DFT results

According to r2SCAN+rVV10, an isolated Ga solute atom in hexagonal Sb$_2$Te [P-3m1] (remark: it replaces Sb; with a chemical potential of 0.0 eV for the replaced atom) has an E$_{sol}$ relative to the pure solute element of -0.28 eV.